Calculated properties

Crystal  Symmetry  System  Theory  Remark  Result
Zn2SnSiN4  Pmn21  -  PBEsol  -  median energy of optical transitions 6.923 eV
Sr2Ca2AsBiO  I4mm  -1.5% biaxial strain in the (110) plane  r2SCAN  -  median energy of optical transitions 4.181 eV; strain energy 4.742 meV/atom; average in-plane normal stress (+ tensile, − compressive) -1.846 GPa
CaTiBr6  R-3  -  PBEsol  -  median energy of optical transitions 4.052 eV
Hg2SSe3Zn2  Pm, monoclinic  -  Hartree-Fock  -  median energy of optical transitions 12.55 eV
CaO6Pb2Ti  F-43m, cubic  using the CaZrPb2O6 cell parameters  HSE06  -  median energy of optical transitions 6.766 eV
LiNaRaSe4Sn  I-4, tetragonal  -  M06-2X  doubtful: the result may have an error that comes from the set-up or the analysis  median energy of optical transitions 9.180 eV
GeHfO8Zr2  I-4, tetragonal  1:1 superlattice  HSE06  -  median energy of optical transitions 10.48 eV